- Tl₂SnTe₅ [No. 140]: r²SCAN+rVV10 nearest neighbours (Sn–Te) 2.80 Å, nearest neighbours (Te–Te) 3.01 Å, nearest neighbours (Tl–Te) 3.52 Å